First-principles data

DFT (r2SCAN) run on Sc6Si2Se3S (C2/m) finished: conventional cell volume = 482.2 Å³, number of atoms in the cell = 24
PBE0 run on Co4Nb2O9 (P-3c1) finished: conventional cell volume (Z = 2) = 326.1 Å³
PET-OMat-S (machine-learned potential) run on monoclinic Y2ZnSi (C2/m) finished: conventional cell volume = 175.7 Å³, number of formula units Z = 2
PET-OMat-S (machine-learned potential) run on hexagonal Mn2ZnCoGe2 (P-6m2) finished: conventional cell volume = 80.50 Å³, number of formula units Z = 1
DFT (r2SCAN) run on trigonal La3Te2S (P-3m1) finished: conventional cell volume (6 atoms) = 186.8 Å³
r2SCAN+U run on monoclinic FeMoO3 (C2/m) finished: conventional cell volume = 244.4 Å³, number of atoms in the cell = 20
DFT (PBE) run on rhombohedral Li3In2 (R-3m) finished: conventional cell volume (hexagonal axes, 15 atoms) = 287.0 Å³
DFT (r2SCAN) run on Mn3Fe2Si3 (P63/mcm) finished: conventional cell volume (Z = 2) = 194.7 Å³
DFT (r2SCAN) run on monoclinic Mn2Fe6GeAs7 (Pm) finished: conventional cell volume = 233.8 Å³, number of formula units Z = 1
DFT (PBE) run on tetragonal BaCe3O4Cl4 (P4mm) finished: conventional cell volume = 239.8 Å³, number of atoms in the cell = 12
DFT (LDA) run on alpha-silver(II) fluoride (Pbca) finished: conventional cell volume (12 atoms) = 153.8 Å³
DFT (r2SCAN) run on LuCuTe2 (R3m) finished: conventional cell volume (hexagonal axes) = 336.2 Å³, number of formula units Z = 3
MACE-MPA-0 (machine-learned potential) run on tetragonal K3Br2I (I4/mmm) finished: conventional cell volume (12 atoms) = 491.2 Å³
DFT (PBEsol) run on orthorhombic ZrGaAl (Pmma) (remark: doubtful: it relaxed to a cell whose proportions differ from the given one's by over 8%) finished: conventional cell volume (Z = 2) = 104.4 Å³, volume per atom = 17.40 Å³
DFT (PBEsol) run on monoclinic CoPt2NiGe4 (Pm) finished: conventional cell volume (Z = 1) = 116.1 Å³, volume per atom = 14.51 Å³
r2SCAN+rVV10 run on LiNpSnCl6 (P-31c) finished: conventional cell volume (18 atoms) = 483.3 Å³, volume per atom = 26.85 Å³
DFT (r2SCAN) run on tetragonal cobalt mononitride (CoN) (P42/mmc) finished: conventional cell volume = 38.84 Å³, number of atoms in the cell = 4, volume per atom = 9.710 Å³
DFT (PBE) run on rhombohedral NaCu2Ge (R-3m) finished: conventional cell volume (hexagonal axes, 12 atoms) = 239.8 Å³, volume per atom = 19.98 Å³
r2SCAN+D3(BJ) run on 1T-platinum disulfide (P-3m1) finished: conventional cell volume (Z = 1) = 55.49 Å³
r2SCAN+U run on LuFeO2(OH)2 (Cc) finished: conventional cell volume (Z = 4) = 308.2 Å³
DFT (PBE) run on vacancy-ordered double perovskite cesium zirconium chloride finished: conventional cell volume = 1240 Å³, number of atoms in the cell = 36
r2SCAN+D3(BJ) run on trigonal ordered Ga0.5Al0.5P0.5Sb0.5 (P3m1) finished: conventional cell volume (4 atoms) = 97.44 Å³
HISS run on tetragonal strontium orthosilicate (Sr2SiO4) (I4/mmm) finished: conventional cell volume = 165.0 Å³, number of formula units Z = 2, volume per atom = 11.79 Å³
DFT (PBEsol) run on orthorhombic ordered Ta0.5Nb0.5Sb (Imm2) finished: conventional cell volume = 165.5 Å³, number of atoms in the cell = 8